DFT results

- monoclinic BaBiO3 (C2/m): DFT-r2SCAN main component Vzz of the EFG tensor at Ba -6.17 ×10²¹ V/m², EFG asymmetry (Ba) 0.63, absolute value of the nuclear quadrupole coupling constant of barium 35.2 MHz, highest nuclear quadrupole resonance frequency of barium 18.7 MHz
- Y2Rh4GaSi3 (P-4m2): DFT-r2SCAN main component Vzz of the EFG tensor at Y 3.79 ×10²¹ V/m², EFG asymmetry (Y) 0.07, main component Vzz of the EFG tensor at Ga -3.00 ×10²¹ V/m², EFG asymmetry (Ga) 0.00, absolute value of the nuclear quadrupole coupling constant of gallium 12.4 MHz, highest nuclear quadrupole resonance frequency of gallium 6.21 MHz
- orthorhombic Sc2Al3 (Fdd2): DFT-r2SCAN main component Vzz of the EFG tensor at Sc -0.65 ×10²¹ V/m², EFG asymmetry (Sc) 0.57, absolute value of the nuclear quadrupole coupling constant of scandium 3.46 MHz, highest nuclear quadrupole resonance frequency of scandium 0.716 MHz
- Ti2Co2RhIrSi2 (P-4m2): DFT-r2SCAN main component Vzz of the EFG tensor at Ti 0.84 ×10²¹ V/m², EFG asymmetry (Ti) 0.96, absolute value of the nuclear quadrupole coupling constant of titanium 5.04 MHz, highest nuclear quadrupole resonance frequency of titanium 0.974 MHz, main component Vzz of the EFG tensor at Rh 0.09 ×10²¹ V/m², EFG asymmetry (Rh) 0.00
- K4Na2Fe(HF2)3F6 (P2): r2SCAN+U main component Vzz of the EFG tensor at Fe 0.38 ×10²¹ V/m², EFG asymmetry (Fe) 0.12
- monoclinic Ba2AgPuO6 (C2/m): r2SCAN+U main component Vzz of the EFG tensor at Ag -1.41 ×10²¹ V/m², EFG asymmetry (Ag) 0.92, main component Vzz of the EFG tensor at Ba -5.87 ×10²¹ V/m², EFG asymmetry (Ba) 0.76, absolute value of the nuclear quadrupole coupling constant of barium 33.5 MHz, highest nuclear quadrupole resonance frequency of barium 18.3 MHz
- YMg11Ni (C2/m): DFT-r2SCAN main component Vzz of the EFG tensor at Y -0.74 ×10²¹ V/m², EFG asymmetry (Y) 0.63, main component Vzz of the EFG tensor at Ni -0.66 ×10²¹ V/m², EFG asymmetry (Ni) 0.71, absolute value of the nuclear quadrupole coupling constant of nickel 2.59 MHz, highest nuclear quadrupole resonance frequency of nickel 1.40 MHz
- rhombohedral RbBe2MoF8 (R-3): r2SCAN+U main component Vzz of the EFG tensor at Rb 6.25 ×10²¹ V/m², EFG asymmetry (Rb) 0.00, absolute value of the nuclear quadrupole coupling constant of rubidium 20.2 MHz, highest nuclear quadrupole resonance frequency of rubidium 10.1 MHz, main component Vzz of the EFG tensor at Be -0.43 ×10²¹ V/m², EFG asymmetry (Be) 0.00
- Ca2FePt3Ge4 (P-4m2): DFT-r2SCAN main component Vzz of the EFG tensor at Ca 0.90 ×10²¹ V/m², EFG asymmetry (Ca) 0.02, absolute value of the nuclear quadrupole coupling constant of calcium 0.884 MHz, highest nuclear quadrupole resonance frequency of calcium 0.190 MHz, EFG asymmetry (Fe) 0.00
- hexagonal Zr6MnAu2 (P-62m): DFT-r2SCAN main component Vzz of the EFG tensor at Mn 3.08 ×10²¹ V/m², EFG asymmetry (Mn) 0.00, absolute value of the nuclear quadrupole coupling constant of manganese 24.6 MHz, highest nuclear quadrupole resonance frequency of manganese 7.38 MHz
- tetragonal Nb3Ir4Ga (P4/mmm): DFT-r2SCAN main component Vzz of the EFG tensor at Ga -2.00 ×10²¹ V/m², EFG asymmetry (Ga) 0.00, absolute value of the nuclear quadrupole coupling constant of gallium 8.29 MHz, highest nuclear quadrupole resonance frequency of gallium 4.14 MHz
- AgCuZrS3 (Pnma): DFT-r2SCAN main component Vzz of the EFG tensor at Zr 2.21 ×10²¹ V/m², EFG asymmetry (Zr) 0.80, absolute value of the nuclear quadrupole coupling constant of zirconium 9.41 MHz, highest nuclear quadrupole resonance frequency of zirconium 2.57 MHz